Simulation summary

r2SCAN meta-GGA gives Ca5PdAu2 in Pbam a real permittivity ε′ at 633 nm of -11 and an imaginary permittivity ε″ at 633 nm of 10. r2SCAN meta-GGA predicts that Ni8Ge2Sb in C2/m has a real permittivity ε′ at 633 nm of -3.7 and an imaginary permittivity ε″ at 633 nm of 16. r2SCAN meta-GGA predicts that LaRuP in No. 198 has a real permittivity ε′ at 633 nm of -2.3 and an imaginary permittivity ε″ at 633 nm of 23. r2SCAN meta-GGA predicts that ZrSi2-type TiGe2 has a real permittivity ε′ at 633 nm of 10 and an imaginary permittivity ε″ at 633 nm of 29. r2SCAN meta-GGA predicts that Hf2ZrZn in P4mm has a real permittivity ε′ at 633 nm of -3.1 and an imaginary permittivity ε″ at 633 nm of 26. r2SCAN meta-GGA gives La2AgAl3 in Fmmm a real permittivity ε′ at 633 nm of -0.20 and an imaginary permittivity ε″ at 633 nm of 17. r2SCAN meta-GGA predicts that CaNi6As4 in No. 187 has a real permittivity ε′ at 633 nm of 0.18 and an imaginary permittivity ε″ at 633 nm of 14. r2SCAN meta-GGA gives Ca2PdCu3Ga4 in No. 115 a real permittivity ε′ at 633 nm of -17 and an imaginary permittivity ε″ at 633 nm of 14. r2SCAN meta-GGA predicts that TiNb in No. 129 has a real permittivity ε′ at 633 nm of -5.7 and an imaginary permittivity ε″ at 633 nm of 15. r2SCAN meta-GGA gives Mg8RhGa2 in No. 12 a real permittivity ε′ at 633 nm of -12 and an imaginary permittivity ε″ at 633 nm of 28. r2SCAN+rVV10 gives La6GeAs5 in C2/m a real permittivity ε′ at 633 nm of 5.6 and an imaginary permittivity ε″ at 633 nm of 7.7. r2SCAN meta-GGA predicts that Mg5Au3 in No. 193 has a real permittivity ε′ at 633 nm of -23 and an imaginary permittivity ε″ at 633 nm of 13. r2SCAN meta-GGA predicts that Pa2NiSi3 in No. 25 has a real permittivity ε′ at 633 nm of 2.7 and an imaginary permittivity ε″ at 633 nm of 22. r2SCAN meta-GGA predicts that Pt2HfSn in Cmcm has a real permittivity ε′ at 633 nm of 2.7 and an imaginary permittivity ε″ at 633 nm of 22. r2SCAN meta-GGA gives ScPt2Zn in No. 59 a real permittivity ε′ at 633 nm of -7.4 and an imaginary permittivity ε″ at 633 nm of 18. r2SCAN meta-GGA predicts that Rh2ZnB in R3m has a real permittivity ε′ at 633 nm of -0.97 and an imaginary permittivity ε″ at 633 nm of 12. r2SCAN meta-GGA predicts that Ag12Al3Sn in No. 123 has a real permittivity ε′ at 633 nm of -19 and an imaginary permittivity ε″ at 633 nm of 9.5. r2SCAN meta-GGA predicts that La5RuAg2 in No. 55 has a real permittivity ε′ at 633 nm of -4.7 and an imaginary permittivity ε″ at 633 nm of 19. r2SCAN+rVV10 predicts that Hf2Zr3P2Te4 in No. 166 has a real permittivity ε′ at 633 nm of 3.7 and an imaginary permittivity ε″ at 633 nm of 14. r2SCAN meta-GGA predicts that Sc4Pd2Pt3 in No. 12 has a real permittivity ε′ at 633 nm of -0.88 and an imaginary permittivity ε″ at 633 nm of 12. r2SCAN meta-GGA gives ordered Hf0.5Zr0.5 in No. 51 a real permittivity ε′ at 633 nm of 1.5 and an imaginary permittivity ε″ at 633 nm of 29. r2SCAN+U predicts that Pu2BrCl4 in No. 166 has a real permittivity ε′ at 633 nm of 4.0 and an imaginary permittivity ε″ at 633 nm of 0.32. r2SCAN meta-GGA predicts that Dy6Zn23 in No. 225 has a real permittivity ε′ at 633 nm of -3.5 and an imaginary permittivity ε″ at 633 nm of 26. r2SCAN meta-GGA gives ZrCoPt2 in P4/mmm a real permittivity ε′ at 633 nm of 12 and an imaginary permittivity ε″ at 633 nm of 41. r2SCAN meta-GGA gives Sr2Pt5Ag5 in No. 47 a real permittivity ε′ at 633 nm of -3.5 and an imaginary permittivity ε″ at 633 nm of 23. r2SCAN meta-GGA predicts that Ta6MoIr in No. 139 has a real permittivity ε′ at 633 nm of -0.91 and an imaginary permittivity ε″ at 633 nm of 23. r2SCAN meta-GGA gives CaRhPd2In4 in No. 166 a real permittivity ε′ at 633 nm of -6.4 and an imaginary permittivity ε″ at 633 nm of 13. r2SCAN+rVV10 gives Cs3Bi2 in C2/c a real permittivity ε′ at 633 nm of 6.9 and an imaginary permittivity ε″ at 633 nm of 1.9. r2SCAN meta-GGA gives VCuSi2 in P4/nmm a real permittivity ε′ at 633 nm of 13 and an imaginary permittivity ε″ at 633 nm of 28. r2SCAN meta-GGA gives Sr2ScAu3Sn4 in No. 115 a real permittivity ε′ at 633 nm of -0.66 and an imaginary permittivity ε″ at 633 nm of 16. r2SCAN meta-GGA gives Ca2AuZnSn2 in No. 187 a real permittivity ε′ at 633 nm of 9.1 and an imaginary permittivity ε″ at 633 nm of 14. r2SCAN meta-GGA gives La2Ni4GaP3 in No. 115 a real permittivity ε′ at 633 nm of 4.2 and an imaginary permittivity ε″ at 633 nm of 11.